Within DFT-PBEsol, SrGeF [R-3m, no. 166] is found to have a volume of 21 A^3/atom.
Within r2SCAN+rVV10, CrSnSe3 [P21/m] is found to have a shear elastic modulus of 21.2 GPa, an E of 54.0 GPa, a Poisson's ratio (μ) of 0.27, a mass density of 5.78 g/cc, a hydrostatic bulk modulus of 34.1 GPa and a universal elastic anisotropy index of 2.8.
CaInCrF6 [P312] (on the lattice of CaInVF6) was studied in SevenNet-l3i5 (machine-learned potential), where its lowest q = 0 optical phonon frequency ν_opt (minus sign if imaginary) equals 36.60 cm^-1.
Within DFT (r2SCAN), Sc7S [Cmcm] is found to have a nearest-neighbour Sc–S distance of 2.70 angstrom and a nearest-neighbour Sc–Sc distance of 3.04 angstrom.
Within DFT (r2SCAN), Ba₃Al₁₀GeO₂₀ [C2/m, no. 12] is found to have a one-dimensional r.m.s. amplitude of vibration of barium atoms at 0 K of 0.037 angstrom, a one-dimensional r.m.s. amplitude of vibration of aluminum atoms at 0 K of 0.043 angstrom, a one-dimensional r.m.s. amplitude of vibration of germanium atoms at 0 K of 0.033 angstrom and a one-dimensional r.m.s. amplitude of vibration of oxygen atoms at 0 K of 0.055 angstrom.
Within DFT (r2SCAN), Zr₅H₄S₂ [I4/mmm, no. 139] is found to have a shear elastic modulus of 57 GPa and an E of 148 GPa.
NiPt [R-3m] was studied in DFT (r2SCAN), where its volume equals 13 A^3/atom.
Within DFT (r2SCAN), Pt₅Ag₂Zn [I4/mmm, no. 139] is found to have an average QTAIM atomic volume of Pt of 16.9 Å^3, an average QTAIM atomic volume of Ag of 14.8 Å^3 and an average QTAIM atomic volume of Zn of 9.6 Å^3.
PrOBr (praseodymium oxybromide) [P4/nmm, no. 129] was studied in DFT (r2SCAN), where its electron band mass equals 0.95 m₀.
Within SevenNet-l3i5 (machine-learned potential), Rb₂PdF₅ [P4/mmm, no. 123] (+1.2% biaxial strain in the (100) plane) is found to have a lowest q = 0 optical phonon frequency ν_opt (minus sign if imaginary) of 36.95 cm^-1.
Within DFT (r2SCAN), La2RhSi2 [C2/m] is found to have a plasma frequency of 2.58 eV, a vF,rms of 2.65 ×10⁵ m/s, a figure of merit ρ0λ of 22.6 ×10⁻¹⁶ Ω m², a minimum unscreened plasma frequency of 1.98 eV, a largest principal value of ωp of 2.87 eV and a ρ × λ (best axis) of 17.7 ×10⁻¹⁶ Ω m².
Within DFT (r2SCAN), Zn2NI [Pnma] is found to have an electron effective mass along c of 0.20 m₀, an electron effective mass along the b axis of 0.20 m₀ and an effective electron mass in the a direction of 0.22 m₀.
TiNi₅ [Cmmm, no. 65] was studied in hybrid DFT (HSE06), where its lowest q = 0 optical phonon frequency ν_opt (minus sign if imaginary) equals 173.6 cm^-1.
Within r2SCAN+rVV10 with HSE06 band edges, the Te vacancy in ScSbTe₃ [Pnma, no. 62] (site 4c at 0.29 0.25 0.21, in the growth that favours it most) (remark: further charges may be stable) is found to have a defect formation energy at the valence band maximum (q = +2) of 1.13 eV, a defect formation energy at the valence band maximum (q = +1) of 1.49 eV, a defect formation energy at the valence band maximum (q = 0) of 1.52 eV, a defect formation energy at the valence band maximum (q = -1) of 2.06 eV and a defect formation energy at the valence band maximum (q = -2) of 2.88 eV.
LaRhSn₃ [I4mm, no. 107] was studied in hybrid DFT (HSE06), where its volume equals 25 A^3/atom.
SnAsN [P2₁/c, no. 14] was studied in r2SCAN+rVV10, where its volume equals 25 A^3/atom.